DFT-HSE06 run on TlNaS5 (Cm, No. 8) finished: calculated E_g = 2.26 eV
DFT-r2SCAN run on Ti3Sr2O8 (C2/m, No. 12) finished: calculated E_g = 3.25 eV
TASK run on ordered BiSe1.5S0.5 (Cm, No. 8) finished: calculated E_g = 1.54 eV
DFT-PBEsol run on ordered Mg0.75Zn0.25O (P4/nmm, No. 129) finished: calculated E_g = 2.51 eV
HISS run on GeO2 (Pa-3) finished: calculated E_g = 4.70 eV [lab value: GeO2 (rutile, P42/mnm): band gap = 4.68 eV]
r2SCAN+rVV10+SOC run on Ga5CoU (P4/mmm, No. 123), (001)-plane biaxial strain: +1.5% finished: calculated E_g = 0.00 eV [lab value: unstrained Ga5CoU (P4/mmm): band gap = 0 eV (a metal, no gap)]
DFT-HSE06 run on IrSc4BiSb4I30 (P1, No. 1) finished: calculated E_g = 2.56 eV
DFT-HSE06 run on TlPuO(AsO4) (C2/c) finished: calculated E_g = 2.76 eV